r2SCAN+rVV10 predicts that Ag1 Lu1 Te2 (P-3m1) has a nearest neighbours (Ag–Te) of 3.01 Å and a nearest neighbours (Lu–Te) of 3.02 Å.

r2SCAN+U predicts that F6 Fe1 Fr1 Mn1 (Imma) has a nearest neighbours (Fe–F) of 1.93 Å, a nearest neighbours (Mn–F) of 2.07 Å and a nearest neighbours (Fr–F) of 3.14 Å.

DFT (r2SCAN) gives Co1 Zn3 Zr1 (P21/m) a nearest neighbours (Zn–Zn) of 2.45 Å, a nearest neighbours (Co–Zn) of 2.46 Å and a nearest neighbours (Zr–Co) of 2.73 Å.

DFT (r2SCAN) gives Co1 Mg1 Y2 (P4/mmm) a nearest neighbours (Y–Co) of 2.93 Å and a nearest neighbours (Y–Mg) of 3.42 Å.

r2SCAN+rVV10 gives Ag1 Al2 Cu1 Te4 (I-42m) a nearest neighbours (Cu–Te) of 2.56 Å, a nearest neighbours (Al–Te) of 2.65 Å and a nearest neighbours (Ag–Te) of 2.74 Å.

DFT (r2SCAN) predicts that Cu1 S2 Se1 Tl1 Zr1 (Cmcm) has a nearest neighbours (Cu–S) of 2.27 Å, a nearest neighbours (Cu–Se) of 2.45 Å, a nearest neighbours (Zr–S) of 2.60 Å and a nearest neighbours (Tl–S) of 3.27 Å.

r2SCAN+U gives Ag1 F6 Fe1 K2 (R-3) a nearest neighbours (Fe–F) of 1.94 Å, a nearest neighbours (Ag–F) of 2.40 Å and a nearest neighbours (K–F) of 2.67 Å.

DFT (r2SCAN) gives Ca1 In1 Pt2 Si1 (P4/nmm) a nearest neighbours (Pt–Si) of 2.32 Å, a nearest neighbours (Pt–In) of 2.79 Å and a nearest neighbours (Ca–Pt) of 3.20 Å.

DFT (r2SCAN) gives Au3O4 (P21/c) a nearest neighbours (Au–O) of 2.02 Å.

r2SCAN+rVV10 gives Ge1 In1 Se5 Sr2 (Cmc21) a nearest neighbours (Ge–Se) of 2.38 Å, a nearest neighbours (In–Se) of 2.62 Å and a nearest neighbours (Sr–Se) of 3.12 Å.

DFT (r2SCAN) gives Cu2Au (Cmcm) a nearest neighbours (Cu–Cu) of 2.59 Å and a nearest neighbours (Cu–Au) of 2.62 Å.

DFT (r2SCAN) gives Al1 Fe1 La2 (Cm) a nearest neighbours (Fe–Al) of 2.47 Å and a nearest neighbours (La–Fe) of 2.83 Å.

DFT (r2SCAN) gives Ag1 Bi2 Pd6 (C2/m) a nearest neighbours (Pd–Pd) of 2.74 Å, a nearest neighbours (Pd–Bi) of 2.76 Å and a nearest neighbours (Pd–Ag) of 2.81 Å.

DFT (r2SCAN) predicts that P1 S1 Y1 (Pnma) has a nearest neighbours (P–P) of 2.32 Å and a nearest neighbours (Y–S) of 2.77 Å.

DFT (r2SCAN) predicts that C3 S3 Ta4 Ti2 (C2/c) has a nearest neighbours (Ti–C) of 2.16 Å, a nearest neighbours (Ta–C) of 2.17 Å and a nearest neighbours (Ti–S) of 2.56 Å.

DFT (r2SCAN) predicts that Fe1 Hf3 Sn1 (P21/m) has a nearest neighbours (Fe–Fe) of 2.23 Å, a nearest neighbours (Hf–Fe) of 2.51 Å and a nearest neighbours (Hf–Sn) of 2.94 Å.